| Compound | Symmetry | Case | Functional | Remark | Result |
|---|---|---|---|---|---|
| CuAl3P2S2 | P-4m2 | - | r²SCAN | - | computed band gap 1.48 eV |
| ScCuAuIn | F-43m, #216 | - | r²SCAN | - | absorption of a small sphere in water (400 to 700 nm) 18 μm²/μm³; absorption of a small sphere in water (700 to 1350 nm) 5.0 μm²/μm³ |
| ZrSi2O6 | C2/c | - | r²SCAN | - | vibrational free energy (50 K) 93 meV/atom; vibrational free energy (100 K) 92 meV/atom; vibrational free energy (200 K) 85 meV/atom; vibrational free energy (298 K) 73 meV/atom; vibrational free energy (600 K) 4 meV/atom; vibrational free energy (1000 K) -138 meV/atom |
| RbLaMgBr6 | P-31c, #163 | - | r²SCAN+rVV10 | - | mean Bader charge (Rb) 0.86 e; mean Bader charge (La) 2.03 e; mean Bader charge (Mg) 1.72 e; mean Bader charge (Br) -0.77 e |
| CaIrSn | P31m, #157 | neutral Sn-site vacancy, 27-atom simulation cell, with respect to the elemental phases | BEEF-vdW | doubtful: it includes the strain energy of another functional's geometry | defect formation energy 2.06 eV |
| Ti2VPd12 | I4/m, #87 | - | r²SCAN | - | volume 14.9 Å³ per atom |
| FeSc2Si2 | Immm | - | PBEsol+DMFT | - | largest lasting moment of a d shell in the paramagnet 0.326 μB; largest instantaneous moment of a d shell 1.785 μB; mass enhancement of the quasiparticles 1.201 |
| Sr2CaLaO4 | P2/m, #10 | - | r²SCAN | - | mean Bader basin volume (Sr) 17.1 Å³; mean Bader basin volume (Ca) 12.5 Å³; mean Bader basin volume (La) 20.2 Å³; mean Bader basin volume (O) 15.9 Å³ |